Simulation summary

Task: estimate the r2SCAN meta-GGA result for monoclinic CdCuGaS$_{3}$ (space group Cm).
Answer: W$_{adh}$ with Ag(001) (DFT, r²SCAN) 0.65 J m-2, interfacial energy with Ag(001) (r2SCAN) 0.80 J m-2 and wetting ratio with the silver (001) surface calculated using the r²SCAN meta-GGA 0.32